DFT results

* C₆Br₄O₆Ru₂ (C2/m), at 8 GPa: rVV10 computed smallest direct gap 2.053 eV
* TiVCu (P4/nmm): DFT-r2SCAN absorption of a small sphere in water (400 to 700 nm) 11 μm²/μm³, absorption of a small sphere in water (700 to 1350 nm) 4.4 μm²/μm³
* Bi₂AlS₄I (C2/m), -2% biaxial strain in the (001) plane: LDA (VWN) computed smallest direct gap 1.121 eV
* NiV2Te2O10 (P-1): DFT-r2SCAN formation energy -1.77 eV per atom
* K₂PmHoTe₄ (P2/m): r²SCAN+rVV10 shifted to the HSE06 gap refractive index at long wavelengths 2.51, electronic permittivity 6.31, refractive index at 589 nm 2.84, birefringence at long wavelengths 0.184, birefringence at 589 nm 0.344, onset of direct absorption at 1 per μm 2.71 eV
* ScCuB (Cmcm): DFT-r2SCAN volume 12.5 Å³ per atom
* Ba5YC6 (C2/m), -0.75% uniaxial strain along [010]: DFT-PBEsol lattice constant a 6.829 Å, lattice constant b 11.99 Å, lattice constant c 6.992 Å, density 5.249 g/cm³, mean distance to the nearest neighbour 2.581 Å, shortest distance from C to its first shell of neighbours 2.366 Å
* CrCuAl₂ (P4/mmm): DFT-r2SCAN quadrupole coupling size (Cu) 26.5 MHz, highest NQR line (Cu) 13.2 MHz, field gradient Vzz (Al) 1.47 ×10²¹ V/m², field gradient's asymmetry (Al) 0.94, quadrupole coupling size (Al) 5.22 MHz, highest NQR line (Al) 1.40 MHz
* AlVO4 (P-1), interstitial O: r²SCAN with HSE06 band edges transition level above valence band (+3/+2) 0.22 eV, transition level below conduction band (+3/+2) 4.50 eV, transition level above valence band (+2/+1) 0.53 eV, transition level below conduction band (+2/+1) 4.19 eV, transition level above valence band (+1/0) 1.18 eV, transition level below conduction band (+1/0) 3.54 eV
* Y₂FeGa₆ (Fm3̄m): DFT-r2SCAN elastic constant (C11) 185 GPa, elastic constant (C12) 37.5 GPa, elastic constant (C44) 17.7 GPa
* cubic spinel zinc gallium oxide: PET-OMat-S (machine-learned potential) lowest optical phonon at the zone centre (negative if imaginary) 123.1 cm⁻¹
* Ca₅Si₂Te₂ (Cmce): r²SCAN+rVV10 shifted to the HSE06 gap computed onset above band gap 0.17 eV, onset of direct absorption at 10 per μm 1.80 eV, direct absorption at 589 nm 10 per μm, efficiency of an ideal solar cell 0.5 μm thick by direct absorption 26.0 %
* ScZrMnCo₃ (R3m): DFT-r2SCAN interband ε2 (0.5 eV) 62, interband ε2 (0.75 eV) 59, interband ε2 (1 eV) 40, interband ε2 (1.25 eV) 35, interband ε2 (1.5 eV) 31, interband ε2 (2 eV) 28
* RbDyO₂ (R3̄m), H interstitial: DD-RSH-CAM (remark: 4f levels left out) transition level above valence band (+1/-1) 4.85 eV, transition level below conduction band (+1/-1) 1.85 eV
* Fe₃Co₄Ge (R3̄m): DFT-r2SCAN largest atomic moment 3.16 μB, magnetisation 2.00 T, size of the spin polarisation at Fermi level 41 %, lead of parallel spins over the best other order 76 meV per magnetic atom
* Ti2S (Pnnm), at 600 K: DFT-r2SCAN (remark: metallic, and in good metals electrons carry most of the heat; by PBEsol, their part is 8.7 W/(m K) at 300 K; the lattice part leaves out scattering by electrons, so may be too high) lattice thermal conductivity 5.5 W/(m K), isotopically pure lattice thermal conductivity 5.6 W/(m K), lattice thermal conductivity in 100 nm grains 4.5 W/(m K), lattice thermal diffusivity 2.0 mm²/s, isochoric heat capacity 2.74 MJ/(m³ K), heat capacity weighted anharmonic linewidth percent of frequency 0.98
* Mg(101̄0)/monolayer MoTe₂ contact: r²SCAN+rVV10 unrelaxed work of separation 0.517 J/m², spacing 2.88 Å, work function of the contact 3.79 eV
* La₂GeWO₈ (I4̄): DFT-r2SCAN formation energy -2.93 eV per atom
* HfSn₃S₈ (P3m1): r²SCAN+D3(BJ) computed band gap 1.50 eV
* Fm-3m TiN(100) on P-3m1 CaCd2Sb2(10-11): r²SCAN+rVV10 with HSE06 band edges (remark: this method failed a lab check: a barrier's change between two metals on one substrate) electron barrier 0.17 eV, hole barrier 0.41 eV
* LaMgZn₂Ga₂ (P3̄m1): DFT-r2SCAN electrons per atom (filled shells, La 5d) 2.5, band centre from the Fermi level (filled shells, La 5d) -2.03 eV, electrons per atom (filled shells, La 4f) 0.1, band centre from the Fermi level (filled shells, La 4f) -1.38 eV, electrons per atom (filled shells, Zn 3d) 9.9, band centre from the Fermi level (filled shells, Zn 3d) -7.57 eV
* TaMnNi₂ (P4/mmm): DFT-r2SCAN colour CIELAB (L*) 81, colour CIELAB (a*) -3, colour CIELAB (b*) 0.00, colour CIELAB (C*) 3
* C8H8B2F4 (P21/c): r²SCAN+rVV10 bulk modulus 13 GPa
* C₁₈H₃₆N₈O₈S₂ (P1̄): r²SCAN+rVV10 elastic constant (C44) 30.0 GPa, elastic constant (C55) 20.0 GPa, elastic constant (C66) 16.4 GPa, elastic constant (C14) -8.3 GPa, elastic constant (C15) -15.9 GPa, elastic constant (C16) 0.0 GPa